Computed values

Calculations on MgTaF7 [Imma, orthorhombic] with r2SCAN+rVV10 yield a cell volume of 536.0 Å³ and a number of atoms in the cell of 36.

Calculations on WMo3Ag2Pt2 [Pmm2, orthorhombic] with PET-OMat-S (machine-learned potential) yield a unit cell volume of 126.8 Å³ and a number of formula units Z of 1.

Calculations on Co2Ni3Zn5 [P4mm, tetragonal] with r2SCAN yield a unit cell volume of 118.5 Å³, a number of atoms in the cell of 10 and a volume per atom of 11.85 Å³.

With PBEsol, we obtain for PbSn5SeS5 [P1, triclinic] a conventional cell volume (Z = 1) of 293.2 Å³.

With r2SCANh, we obtain for EuOH [R-3m, rhombohedral] a unit cell volume (hexagonal axes, 18 atoms) of 242.5 Å³.

Calculations on SrPdTl [P-62m, hexagonal] with PET-OMat-S (machine-learned potential) yield a cell volume V of 236.7 Å³, a number of formula units Z of 3 and a volume per atom of 26.30 Å³.

With mBEEF, we obtain for HfZrAu2Al2 [Amm2, orthorhombic] a unit cell volume of 216.6 Å³ and a number of formula units Z of 2.

Calculations on ZrNbC2 [R-3m, rhombohedral] with PET-OMat-S (machine-learned potential) yield a unit cell volume (hexagonal axes) of 146.0 Å³ and a number of atoms in the cell of 12.

Calculations on Sr3VSb3 [I-4m2, tetragonal] with r2SCAN yield a unit cell volume of 494.6 Å³ and a number of atoms in the cell of 14.

Calculations on niobium(V) oxide [C2, monoclinic] with r2SCAN yield a volume of the unit cell of 1014 Å³ and a number of atoms in the cell of 70.

Calculations on Si4HBr [P3m1] with optB86b-vdW yield a conventional cell volume of 126.9 Å³ and a number of atoms in the cell of 6.

With PET-MAD-S 1.6 (machine-learned potential), we obtain for SnSiGe2 [Fmm2, orthorhombic] a unit cell volume of 422.5 Å³ and a number of formula units Z of 4.

Calculations on NiCuAl2 [P4/mmm] with SevenNet-0 (machine-learned potential) (remark: doubtful: it relaxed to a cell whose proportions differ from the given one's by over 8%) yield a conventional cell volume (4 atoms) of 51.02 Å³ and a volume per atom of 12.76 Å³.

With PBE, we obtain for MnRuO3 [R3c, rhombohedral] a cell volume V (hexagonal axes) of 310.1 Å³ and a number of formula units Z of 6.

Calculations on ScZrIr2 [P4/mmm, tetragonal] with PET-OMat-S (machine-learned potential) yield a unit cell volume of 69.89 Å³, a number of formula units Z of 1 and a volume per atom of 17.47 Å³.

Calculations on rock-salt yttrium antimonide [Fm-3m, cubic] with LDA yield a volume of the conventional unit cell of 222.5 Å³, a number of atoms in the cell of 8 and a volume per atom of 27.81 Å³.